First-principles data

With an optimally tuned hybrid (PBE-based, with a spin-orbit correction), we obtain for thorium nitride iodide (ThNI) in P4/nmm a calculated direct–fundamental bandgap difference (optimally tuned hybrid functional) of 0.00 eV.
Calculations on Cs<sub>2</sub>AgGaCl<sub>6</sub> in Fm-3m with an optimally tuned hybrid (PBE-based, with a spin-orbit correction) yield a calculated direct–fundamental bandgap difference (optimally tuned hybrid functional) of 0.00 eV.
Calculations on WPo3O9 in P63 with an optimally tuned hybrid (PBE-based, with a spin-orbit correction) yield a calculated direct–fundamental bandgap difference (optimally tuned hybrid functional) of 0.23 eV.
With an optimally tuned hybrid (PBE-based), we obtain for potassium aluminum sulfate (KAl(SO<sub>4</sub>)<sub>2</sub>) in P-3 a calculated direct–fundamental bandgap difference (optimally tuned hybrid functional) of 0.13 eV, a tuned fraction of short-range exact exchange of 42.8 % and a Wannier function spread (tuning orbital) of 3.10 Å².
With an optimally tuned hybrid (PBE-based, with a spin-orbit correction), we obtain for ThTeO<sub>5</sub> in Immm a calculated direct–fundamental bandgap difference (optimally tuned hybrid functional) of 0.25 eV.
With an optimally tuned hybrid (PBE-based, with a spin-orbit correction), we obtain for PbCuSeF in P4/nmm a calculated direct–fundamental bandgap difference (optimally tuned hybrid functional) of 0.38 eV.
Calculations on MgAl<sub>2</sub>Te<sub>4</sub> in P-42m with an optimally tuned hybrid (PBE-based, with a spin-orbit correction) yield a calculated direct–fundamental bandgap difference (optimally tuned hybrid functional) of 0.00 eV.
With an optimally tuned hybrid (PBE-based, with a spin-orbit correction), we obtain for SrZnSnSe<sub>4</sub> in Ama2 a calculated direct–fundamental bandgap difference (optimally tuned hybrid functional) of 0.22 eV.